First-principles data

compound  space group  case  functional  remark  result  observed
Bi3Sb  R3m  -  r²SCAN+rVV10  metallic, and in good metals electrons carry most of the heat  K/G 1.92; longitudinal sound velocity 2.59 km s⁻¹; transverse sound velocity 1.44 km s⁻¹; average sound velocity 1.60 km s⁻¹; characteristic Debye temperature Θ 147 K; κph,min 0.29 W/(m K)  -
Zn13La  #226  -  r²SCAN  -  interband part of Im ε(ω) at a photon energy of 3 eV 19; interband part of Im ε(ω) at a photon energy of 5 eV 4.7  -
WAc2NaO6  #148  -  r²SCAN+U  -  mean combined spin moment of each W atom and the polarization it induces 1 μB  -
AuZn  #166  (2,2) superlattice  GGA-PBEsol  -  ρ(300 K) 7.9 μΩ cm  AuZn (Pm-3m): resistivity = 7.9 μΩ cm (298 K)